Simulation summary

r2SCAN+rVV10 run on rock salt radium selenide finished: cell volume V (Z = 4) = 315.1 Å³, volume per atom = 39.39 Å³
r²SCAN run on CrSi2N4 (R3m) finished: cell volume (hexagonal axes) = 210.8 Å³, number of formula units Z = 3
r2SCAN+rVV10 run on SrIn2P2 (R-3m) finished: unit cell volume (hexagonal axes, 15 atoms) = 391.5 Å³
r2SCAN+U run on FeGeO3F (Amm2) finished: volume of the unit cell = 123.4 Å³, number of formula units Z = 2